Calculations on Ho on the Cu site in KCuZrS$_3$ in Cmcm, no. 63 (at the chemical potential limit most favorable to the defect) with r²SCAN with HSE06 band edges (remark: further charges may be stable) yield an E_form (E_F at midgap) of 2.13 eV.
Calculations on Mg2 Te3 Zn1 in Cmc2_1 with r²SCAN+rVV10 yield a mass density of 4.35 g cm⁻³, an energy above the convex hull of competing phases of 13 meV/atom and a cohesive energy (E_coh) of 2.97 eV per atom.